Simulation summary

Pt2HfSi [Cmcm, No. 63]
functional: DFT-r2SCAN
EFG Vzz (Si): -0.25 ×10²¹ V/m²

ZnAl2GeN4 [Pm, No. 6]
functional: DFT-r2SCAN
wavenumber of the lowest-lying optical phonon at the Brillouin zone centre (negative if imaginary): 143.1 cm^-1
mean electronic dielectric constant ε∞: 4.901
long-wavelength refractive index n∞ averaged over polarisation directions: 2.214

ErBi2O4Br [P4/mmm], (001) surface, ending in half a plane of Br over Bi
functional: DFT-r2SCAN
remark: 4f levels left out
calculated energy gap at the surface: 1.86 eV

HgGa4As4S [R3m], +2.4% biaxial strain in the (10-10) plane
functional: DFT-r2SCAN
calculated direct band gap: 0.267 eV

Ta7Ni [I4/mmm, No. 139]
functional: BEEF-vdW
reflectivity R(λ = 589 nm): 63.29 %
real part of the complex refractive index at 589 nm: 2.808
extinction coefficient at 589 nm: 4.013
real part of the complex refractive index at 193 nm: 1.241
extinction coefficient at 193 nm: 2.872

ordered CdSe0.6Te0.4 [R3m, No. 160]
functional: PET-MAD-S 1.6 (machine-learned potential)
cell volume per atom: 31.4 Å^3/atom

Ba2GeO4 [I4/mmm, No. 139], constrained to the Ba2SnO4 lattice
functional: r²SCAN+D3(BJ)
wavenumber of the lowest-lying optical phonon at the Brillouin zone centre (negative if imaginary): -203.3 cm^-1
mean electronic dielectric constant ε∞: 4.103
long-wavelength refractive index n∞ averaged over polarisation directions: 2.026
birefringence (ne − no): -0.076
observed: unstrained Ba2GeO4 (orthorhombic, Pnma): refractive index 1.83 (at 589 nm, least principal value)

Ca2GeO4 [P21/c]
functional: DFT-r2SCAN
vibrational Helmholtz free energy at 50 K: 64 meV/atom
vibrational Helmholtz free energy at 100 K: 62 meV/atom
vibrational Helmholtz free energy at 200 K: 53 meV/atom
vibrational Helmholtz free energy at 298 K: 35 meV/atom
vibrational Helmholtz free energy at 600 K: -55 meV/atom
vibrational Helmholtz free energy at 1000 K: -230 meV/atom

RhCuGa2 [Fm-3m, No. 225]
functional: DFT-r2SCAN
G: 26 GPa
modulus of elasticity: 73 GPa

KBeGaBr4 [P21/m, No. 11]
functional: r²SCAN+rVV10
EFG Vzz (K): -1.08 ×10²¹ V/m²
(Vxx − Vyy)/Vzz at the K site: 0.59
modulus of the potassium nuclear quadrupole coupling e²Qq/h: 1.58 MHz
K NQR frequency ν_NQR (highest line): 0.834 MHz
EFG Vzz (Be): -0.072 ×10²¹ V/m²
(Vxx − Vyy)/Vzz at the Be site: 1

KUSiO5(OH) [P21]
functional: r²SCAN shifted to the HSE06 gap
direct-transition absorption onset at α = 1 × 10⁴ cm⁻¹: 4.38 eV
calculated energy difference ΔE (absorption onset minus band gap): 0.17 eV
direct-transition absorption onset at α = 10 × 10⁴ cm⁻¹: 4.45 eV
α_direct at λ = 589 nm: 0.00 per μm
limiting efficiency of a 0.5-micrometre-thick solar cell based on the direct absorption spectrum: 0.0 %

Imm2 Cu2GeTe3(010) on C2/m Zn2V2O7(110)
functional: r²SCAN+rVV10
shortest distance across the interface: 1.99 angstrom
interfacial dipole: -0.836 eV

CoHfScB metallic glass (atomic ratio Co:Hf:Sc:B = 55:18:5:22)
functional: DFT-r2SCAN
remark: a learned potential made the glass; this method failed its lab check
lattice thermal conductivity at 300 K: 0.52 W m⁻¹ K⁻¹

Na2S3 [C2/c]
functional: DFT-r2SCAN
cell volume per atom: 21.7 Å^3/atom

ordered In0.5Al0.5P0.125As0.875 [R3m, No. 160]
functional: DFT-PBEsol
wavenumber of the lowest-lying optical phonon at the Brillouin zone centre (negative if imaginary): 25.94 cm^-1

Al7Te10 [R32, No. 155]
functional: r²SCAN+rVV10
number of electrons per f.u. not assigned to any atom: 0.32

K3NdAs2S8 [C2/c, No. 15]
functional: r²SCAN+rVV10
valence-band hole effective mass at an angle of 8° to the reciprocal axis a*: 0.99 m0
b-axis hole mass mh,b: 1.1 m0
hole mass 8° off the c-axis: 4.7 m0

Ba2Pd4AuBi3 [P-4m2, No. 115]
functional: r²SCAN+rVV10
400–700 nm absorption cross section per volume of a sphere in water in the small-particle limit: 24 μm²/μm³
700–1350 nm absorption cross section per volume of a sphere in water in the small-particle limit: 9.0 μm²/μm³

Ca2Mg2Zn [C2/c, No. 15]
functional: DFT-r2SCAN
cell volume per atom: 27.4 Å^3/atom

LuNbO4 [Pban]
functional: DFT-r2SCAN
wavenumber of the lowest-lying optical phonon at the Brillouin zone centre (negative if imaginary): 88.54 cm^-1

Fm-3m Co2MnGa(100)/P-6m2 WC(10-10) interface
functional: r²SCAN+rVV10
work of separation per unit area: 6.01 J/m²
shortest distance across the interface: 1.97 angstrom
contact potential difference V_CPD: -1.09 eV

Zr2CuSb [P21/m]
functional: DFT-r2SCAN
E_form: -0.56 eV atom⁻¹

Ba4Ge [I4/m, No. 87]
functional: DFT-PBEsol
wavenumber of the lowest-lying optical phonon at the Brillouin zone centre (negative if imaginary): 42.61 cm^-1

Sr2CaPd4In3 [C222, No. 21], potassium on the strontium site (KSr), 1/6 substitution
functional: AM05
mean density of states in a window of roughly ±0.4 eV centred on EF: 0.523 states/eV per atom